Calculated properties

orthorhombic VBi₂O₅ (Cmc2₁) / r2SCAN (remark: the magnetic order is undecided) / net magnetic moment: 1.00 μB per formula unit